First-principles data

Compound & Space group & Functional & 3d orbital population per Cu atom (occupied states) & Occupied Cu 3d band centre relative to E$_F$ [eV] & 3d orbital population per Zn atom (occupied states) & Occupied Zn 3d band centre relative to E$_F$ [eV] \\
\hline
orthorhombic Ca$_2$CuZn & Amm2 & r2SCAN & 9.9 & -3.03 & 10 & -7.42 \\